First-principles data

compound	space group	theory	result
cesium tungsten oxide (Cs$_{2}$WO$_{4}$)	C2	r2SCAN	unit cell volume (14 atoms) 437.2 Å³
Ge$_{2}$MnO$_{6}$Zn	R3	HSE06	unit cell volume (hexagonal axes, 30 atoms) 305.1 Å³; volume per atom 10.17 Å³
lanthanum cerium iron oxide (LaCeFe$_{2}$O$_{6}$)	Pmc2$_{1}$	r2SCAN+U	unit cell volume 242.8 Å³; number of atoms in the cell 20
Co3NiPtCu3Al8	Pmm2	PBEsol	unit cell volume (16 atoms) 197.0 Å³; volume per atom 12.31 Å³
Heusler LiPd2Ge	Fm-3m	RPBE	unit cell volume (Z = 4) 231.4 Å³
C$_{2}$Ge$_{6}$Si$_{7}$Ta	Imm2	r2SCAN	unit cell volume (Z = 2) 598.3 Å³
PrGdCl3	C2/m	r2SCAN+rVV10	unit cell volume (20 atoms) 556.6 Å³; volume per atom 27.83 Å³
intermetallic Pt$_{3}$IrAl$_{4}$	R3	PET-OMat-S (machine-learned potential)	unit cell volume (hexagonal axes, Z = 3) 351.7 Å³
zinc tin carbide (Zn$_{2}$Sn$_{2}$C$_{3}$)	R3m	SevenNet-l3i5 (machine-learned potential)	unit cell volume (hexagonal axes) 306.5 Å³; number of formula units Z 3
BaAg2Ga2	I4/mmm	PBEsol	unit cell volume (Z = 2) 226.0 Å³
KLaO$_{6}$SrTe	F$\bar{4}$3m	r2SCAN	unit cell volume (40 atoms) 598.8 Å³
Ga4AlN5	I-4	PBE+D3	unit cell volume (20 atoms) 229.2 Å³; volume per atom 11.46 Å³